DFT results

La2RuCu3Ga4 [P-4m2, tetragonal] was studied in r2SCAN, where its real part of the dielectric function at 633 nm equals -7.8 and its Im(ε) at 633 nm equals 17.

RhTeS2 [R-3m, rhombohedral] was studied in r2SCAN, where its real part of the dielectric function at 633 nm equals 2.3 and its Im(ε) at 633 nm equals 20.

Sc5Ru4Au [P4/mmm, tetragonal] was studied in r2SCAN, where its real part of the dielectric function at 633 nm equals 3.0 and its Im(ε) at 633 nm equals 11.

Within r2SCAN, La2Cu4InGa3 [P-4m2] is found to have a real part of the dielectric function at 633 nm of -4.1 and an Im(ε) at 633 nm of 14.

Within r2SCAN, Sc3RuRh2 [P4/mmm] is found to have a real part of the dielectric function at 633 nm of -4.4 and an Im(ε) at 633 nm of 11.

Within r2SCAN, Sr2AuIn7 [P4mm, tetragonal] is found to have a real part of the dielectric function at 633 nm of -4.1 and an Im(ε) at 633 nm of 26.

Ba2Zn3Ga4Al [P-4m2, tetragonal] was studied in r2SCAN, where its real part of the dielectric function at 633 nm equals 0.56 and its Im(ε) at 633 nm equals 20.

BaYGa [P4/nmm, tetragonal] was studied in r2SCAN, where its real part of the dielectric function at 633 nm equals 8.3 and its Im(ε) at 633 nm equals 21.

Mn2TaGa [Fm-3m, cubic] was studied in r2SCAN, where its real part of the dielectric function at 633 nm equals 2.2 and its Im(ε) at 633 nm equals 18.

RhPt6Au [P4/mmm, tetragonal] was studied in r2SCAN, where its real part of the dielectric function at 633 nm equals -20 and its Im(ε) at 633 nm equals 24.

IrAu2Sn6 [Immm, orthorhombic] was studied in r2SCAN, where its real part of the dielectric function at 633 nm equals -13 and its Im(ε) at 633 nm equals 26.

Ca2RhPtSn4 [Amm2, orthorhombic] was studied in r2SCAN, where its real part of the dielectric function at 633 nm equals 2.1 and its Im(ε) at 633 nm equals 16.

Within r2SCAN, Cr2As [P-62m] is found to have a real part of the dielectric function at 633 nm of 7.3 and an Im(ε) at 633 nm of 15.

Sr2RhPd3As4 [P-4m2, tetragonal] was studied in r2SCAN, where its real part of the dielectric function at 633 nm equals -5.4 and its Im(ε) at 633 nm equals 9.5.

Within r2SCAN, HfCoNiGa [F-43m, cubic] is found to have a real part of the dielectric function at 633 nm of 11 and an Im(ε) at 633 nm of 33.

Within r2SCAN, Y3RuIr2 [P-3m1, trigonal] is found to have a real part of the dielectric function at 633 nm of -6.4 and an Im(ε) at 633 nm of 9.3.

LaAl3Ge3 [R-3] was studied in r2SCAN, where its real part of the dielectric function at 633 nm equals 16 and its Im(ε) at 633 nm equals 15.

Y2NbIr4Si3 [P-4m2, tetragonal] was studied in r2SCAN, where its real part of the dielectric function at 633 nm equals 8.4 and its Im(ε) at 633 nm equals 15.

Hf3Rh [P4/mmm] was studied in r2SCAN, where its real part of the dielectric function at 633 nm equals -1.1 and its Im(ε) at 633 nm equals 23.

Within r2SCAN, Ta4Nb3Zn [P4/mmm, tetragonal] is found to have a real part of the dielectric function at 633 nm of -6.6 and an Im(ε) at 633 nm of 21.

Within r2SCAN, Co2Pd4As3 [Amm2, orthorhombic] is found to have a real part of the dielectric function at 633 nm of 2.1 and an Im(ε) at 633 nm of 21.

Within r2SCAN, Nb6RhSb [Pm-3, cubic] is found to have a real part of the dielectric function at 633 nm of -12 and an Im(ε) at 633 nm of 36.

Li4Ba3Bi4 [Immm, orthorhombic] was studied in r²SCAN+rVV10, where its real part of the dielectric function at 633 nm equals 14 and its Im(ε) at 633 nm equals 4.1.

Within r2SCAN, Cu2Se3 [Fdd2, orthorhombic] is found to have a real part of the dielectric function at 633 nm of 4.8 and an Im(ε) at 633 nm of 14.

Hf2TaSn [P4/mmm, tetragonal] was studied in r2SCAN, where its real part of the dielectric function at 633 nm equals 4.6 and its Im(ε) at 633 nm equals 19.

Within r2SCAN, LaPd2P2 [P4/nmm, tetragonal] is found to have a real part of the dielectric function at 633 nm of 3.2 and an Im(ε) at 633 nm of 11.

CuAg4Au5 [P4/mmm, tetragonal] was studied in r2SCAN, where its real part of the dielectric function at 633 nm equals -13 and its Im(ε) at 633 nm equals 3.2.

BiCoPtO6 [P-31c] was studied in r²SCAN+U, where its real part of the dielectric function at 633 nm equals 2.1 and its Im(ε) at 633 nm equals 2.9.

Within r2SCAN, Mg2Pt5Ga [Pbam, orthorhombic] is found to have a real part of the dielectric function at 633 nm of -9.2 and an Im(ε) at 633 nm of 35.

MgZnSn [P6_3mc, hexagonal] was studied in r2SCAN, where its real part of the dielectric function at 633 nm equals 33 and its Im(ε) at 633 nm equals 63.

Within r2SCAN, Ba2PaZrO6 [P4/mmm, tetragonal] is found to have a real part of the dielectric function at 633 nm of 3.8 and an Im(ε) at 633 nm of 0.23.

LaCuPF [P4/nmm, tetragonal] was studied in r2SCAN, where its real part of the dielectric function at 633 nm equals 14 and its Im(ε) at 633 nm equals 9.5.